First-principles data

Within r2SCAN+rVV10, TlAgSbBr6 (P-31c) is found to have a bare conduction-electron plasma energy E$_p$ of 1.44 eV, a lowest of the three principal unscreened plasma energies of 1.24 eV, a lowest plasmon energy of 1.05 eV, a width of the transparency window above the plasmon of 1.08 eV, a solar absorptance α$_s$ (opaque) of 80 % and a fraction of daylight transmitted by a 10-nm-thick film of 83 %.
Within r2SCAN+rVV10, Sn$_2$MgTl$_2$S$_6$ (C2/m, monoclinic) is found to have a n(S 3p) per atom summed over filled states of 4.7 and a mean energy of the filled sulfur 3p states measured from the valence band edge of -2.47 eV.
Within HSE06 hybrid DFT, Sr on Ag's site in AgInTeS (Cc) is found to have a (+/0) donor level above the valence band of 1.14 eV and a (+/0) donor level below the conduction band of 0.01 eV.
Within r2SCAN meta-GGA, ZrTiPt (Imma) is found to have a compression modulus of 170 GPa.
Within r2SCAN shifted to the HSE06 gap, PbPdSiP$_4$O$_{14}$ (P2$_1$/m, monoclinic) is found to have a n$_∞$ of 1.76, an electronic contribution to the dielectric constant of 3.09, an optical constant n at 589 nm of 1.78, a zero-frequency electronic birefringence Δn(0) of 0.078, a birefringence at a wavelength of 589 nm of 0.087 and a reciprocal dispersive power of 48.
Within r2SCAN+rVV10, a statistically disordered mixed crystal of CuGa(Te$_{1-x}$Se$_x$)$_2$ (x = 0.896) (I$\bar{4}$2d, tetragonal) is found to have a heat of formation of -0.5 eV atom⁻¹.
The (110) face of lutetium orthoniobate (C2/m, monoclinic) (11.3 Å thick) was studied in N12, where its surface ionization potential equals 6.5 eV.
La$_2$N$_2$Te (C2/c, monoclinic) was studied in r2SCAN with spin–orbit coupling, where its r2SCAN band gap with spin-orbit coupling equals 0.87 eV.
Ni$_3$Nb$_2$Si (R$\bar{3}$m, rhombohedral) was studied in r2SCAN with spin–orbit coupling, where its spin contribution to the magnetization equals 0.42 T.
non-crystalline (B$_2$O$_3$)$_{0.418}$(SiO$_2$)$_{0.582}$ was studied in r2SCAN+rVV10 (remark: a learned potential made the glass), where its mean Born effective charge of boron equals 2.20 e, its mean Born effective charge of oxygen equals -1.54 e and its mean Born effective charge of silicon equals 3.25 e.
Within r2SCAN+rVV10, a C(0001) (P6$_3$/mmc)/CdS(0001)A (P6$_3$mc) stack is found to have a shortest nearest-neighbor distance across the interface of 3.42 Å and an interface dipole barrier of -0.62 eV.
ZrTi2Ni (Cmcm) was studied in r2SCAN meta-GGA, where its compression modulus equals 126 GPa.